First-principles data

Crystal; Symmetry; Theory; Volume of the unit cell [Å³]; Number of atoms in the cell
monoclinic Cu3Ni2; C2/m; r²SCAN; 109.6; 10